Formula  Symmetry  Theory  Result
DyCu4Au  F-43m  r²SCAN  Bader partial charge averaged over Dy sites 1.60 e; Bader partial charge averaged over Cu sites -0.19 e; Bader partial charge averaged over Au sites -0.85 e
CeNiGa  P-62m  r²SCAN  Bader partial charge averaged over Ce sites 1.23 e; Bader partial charge averaged over Ni sites -0.88 e; Bader partial charge averaged over Ga sites -0.35 e
PdSb2O6  P42/mnm  r²SCAN  Bader partial charge averaged over Pd sites 1.17 e; Bader partial charge averaged over Sb sites 3.08 e; Bader partial charge averaged over O sites -1.22 e
UAs2  P4/nmm  r²SCAN  Bader partial charge averaged over U sites 1.68 e; Bader partial charge averaged over As sites -0.84 e
γ-lead(II) orthovanadate  -  r²SCAN  Bader partial charge averaged over Pb sites 1.51 e; Bader partial charge averaged over V sites 2.23 e; Bader partial charge averaged over O sites -1.12 e
Pd2AlSn4  R-3m  r²SCAN  Bader partial charge averaged over Pd sites -1.07 e; Bader partial charge averaged over Al sites 1.25 e; Bader partial charge averaged over Sn sites 0.22 e
NbWPd  P4/nmm  r²SCAN  Bader partial charge averaged over Nb sites 1.09 e; Bader partial charge averaged over W sites -0.33 e; Bader partial charge averaged over Pd sites -0.76 e
V2Pd3Pt4  C2/m  r²SCAN  Bader partial charge averaged over V sites 1.38 e; Bader partial charge averaged over Pd sites -0.20 e; Bader partial charge averaged over Pt sites -0.54 e
Ge(BF4)2  C2  r2SCAN+rVV10  Bader partial charge averaged over Ge sites 1.62 e; Bader partial charge averaged over B sites 2.52 e; Bader partial charge averaged over F sites -0.83 e
C8H9I3O2Te  P-1  r2SCAN+rVV10  Bader partial charge averaged over C sites 0.20 e; Bader partial charge averaged over H sites 0.06 e; Bader partial charge averaged over O sites -1.18 e; Bader partial charge averaged over Te sites 0.86 e; Bader partial charge averaged over I sites -0.21 e
ScZrAs2  R-3m  r²SCAN  Bader partial charge averaged over Sc sites 1.64 e; Bader partial charge averaged over Zr sites 1.73 e; Bader partial charge averaged over As sites -1.68 e
MgMnRh4Al2  P4/mmm  r²SCAN  Bader partial charge averaged over Mg sites 1.61 e; Bader partial charge averaged over Mn sites 0.86 e; Bader partial charge averaged over Rh sites -1.57 e; Bader partial charge averaged over Al sites 1.90 e